First-principles data

When PaAgLi$_{2}$Se$_{4}$ (space group P2/m) is calculated with r²SCAN, the electron density of states mass is 12 m_e, the effective density of conduction states at 300 K is 9.8e+20 per cm³, the distance to the next conduction band is 0.10 eV, the hole mass is 0.48 m_e, the hole density of states mass is 0.61 m_e and the effective density of valence states at 300 K is 1.2e+19 per cm³.